Ba3Ti2SnO9 in Cmm2 by GGA-PBEsol → conventional cell volume 396.4 Å³, number of atoms in the cell 30
Ca2InH2 in I4/mmm by GGA-PBEsol → unit cell volume 188.9 Å³, number of atoms in the cell 10, volume per atom 18.89 Å³
CuZnO2 in I-42d by r²SCAN → volume of the conventional unit cell (Z = 4) 186.0 Å³, volume per atom 11.63 Å³
NaSr2OsS6 in Fm-3m by GGA-PBE → cell volume (Z = 4) 934.9 Å³
wurtzite SiGe in P63mc by PET-MAD-S 1.6 (machine-learned potential) → unit cell volume (4 atoms) 85.63 Å³
Mn in Cmcm by r²SCAN → unit cell volume 239.4 Å³, number of atoms in the cell 16
NiPt4Al5 in P3m1 by GGA-PBEsol → unit-cell volume (Z = 1) 145.9 Å³
SnGe3S4 in Pm by rev-vdW-DF2 → unit cell volume 174.9 Å³, number of formula units Z 1, volume per atom 21.86 Å³
rhombohedral Sb in R-3m by revPBE → cell volume V (hexagonal axes) 196.0 Å³, number of atoms in the cell 6
EuPd2Ag3 in P6_322 by PBE+U → unit cell volume (12 atoms) 232.2 Å³
NaLa2TlSe3S in Pm by PET-OMat-S (machine-learned potential) → unit cell volume 243.9 Å³, number of atoms in the cell 8
Cs2Zn2SnTe4 in C2/m by DFT-LDA → cell volume (18 atoms) 606.8 Å³, volume per atom 33.71 Å³
Cu3Ti in Fm-3m by EAM (force field) → volume of the unit cell 219.0 Å³, number of formula units Z 4
cubic LaAlO3 by SevenNet-l3i5 (machine-learned potential) → cell volume 55.34 Å³, number of atoms in the cell 5
La8RhIr4 in R-3m by r²SCAN → cell volume (hexagonal axes, 39 atoms) 1227 Å³
Ga3P2N in Cmc2_1 by PET-OMat-S (machine-learned potential) → unit-cell volume 415.1 Å³, number of atoms in the cell 24